| compound | symmetry | method | remark | result |
|---|---|---|---|---|
| K3Ca2BiO6 | C2/m | r²SCAN+SOC | - | valence spin splitting 0.00 meV; valence spin splitting coefficient α 0.00 eV Å; conduction spin splitting 0.00 meV; conduction spin splitting coefficient α 0.00 eV Å |
| orthorhombic PtSi (100) on an ilmenite-type CaSnO3 (01-12) substrate | - | r²SCAN+rVV10 | this method failed a lab check: work of separation | work of separation 1.68 J/m² |